Computed values

formula; space group; case; measured; method; formation energy [eV/atom]
barite-type BaCrO4; -; -; formation enthalpy = -342.2 kcal/mol (298 K); PBE+D3; -2.5
Sr2Ni; C2/m; -; -; r²SCAN+rVV10; 0.1
Ni2FeTaO6; R3; -; -; r²SCAN+U; -2.0
La2FePt3As4; P-4m2; -; -; DFT-r2SCAN; -0.9
NiZnSn2O6; R3; -; -; DFT-r2SCAN; -1.6
olivine-type CaYGaO4; Pnma; -; -; DFT-HSE06; -3.0
CsCrS2; Immm; spins ferromagnetic; -; DFT-r2SCAN; -1.1
Pb4CdSe2Te3; R3m; -; -; DFT-r2SCAN; -0.6
Na4Cu(P3O9)2·4H2O; P-1; -; -; r²SCAN+U; -2.0
Ca2MnGaO5; Ima2; -; -; DFT-r2SCAN; -2.7
Mg2Y3Au3Zn; Amm2; -; -; PET-OMat-S (machine-learned potential); -0.7
LiZnSeCl; R3m; -; -; PET-OMAD-S (machine-learned potential); -1.2
Y2Pd6P3; P-62m; -; -; DFT-r2SCAN; -1.0
Lu4Co2Sn5; C2/m; -; -; PET-OMat-S (machine-learned potential); -0.5
B2 PdAl; -; -; PdAl (phase not stated): formation enthalpy = -39 kcal/mol (298 K); LAK; -0.7
full-Heusler Ru2MnSn; -; -; -; DFT-r2SCAN; -0.2